Simulation summary

compound; space group; case; theory; remark; result
TaVIr2O8; Immm; -0.5% biaxial strain in the (001) plane; DFT-r2SCAN; -; "longest Ir bond length in the first coordination shell 2.001 Å; out-of-plane strain ε_⊥ for the (001) orientation 0.194 %"
a-Si–Al–O–N (21.7 at.% Si, 17.7 at.% Al, 41.8 at.% O and 18.8 at.% N); -; -; r2SCAN+rVV10; a learned potential made the glass; "minimum thermal conductivity κ_min at 300 K from the Cahill model 1.4 W m⁻¹ K⁻¹; κ_min (Cahill-Pohl, high-T limit) 1.9 W m⁻¹ K⁻¹; v_L 8.10 km s⁻¹; shear wave velocity 4.64 km s⁻¹"
TlAgThCl₆; P3̄1c, No. 163; -; r2SCAN+rVV10 shifted to the HSE06 gap; -; "refractive index n (λ → ∞) 1.79; ion-clamped dielectric constant 3.22; refractive index n (λ = 589 nm) 1.83; zero-frequency electronic birefringence Δn(0) 0.004; Δn at 589 nm 0.004; Abbe value 33"
MgMn₃I₈; R3̄m, No. 166; -; r2SCAN+U+rVV10; -; "electron occupation of the 3d subshell per manganese atom 5.3; VBM-referenced center of mass of the occupied Mn 3d partial DOS -3.86 eV; electron occupation of the 5p subshell per iodine atom 5.5; VBM-referenced center of mass of the occupied I 5p partial DOS -1.94 eV"